At the r2SCAN level, the (013) surface of Fe2NiAl3 in Pmmm shows a work function of 4.57 eV.